Simulation summary

At the r2SCAN level, FeCoRh (space group #107) shows a CIELAB lightness L* of 80, a CIELAB a* (+ red, − green) of 2, a color parameter b* of 2 and a colour coordinate C* (CIELAB) of 3.

According to r2SCAN, LuCuAl (space group #189) has a CIELAB lightness L* of 78, a CIELAB a* (+ red, − green) of 1, a color parameter b* of -1 and a colour coordinate C* (CIELAB) of 1.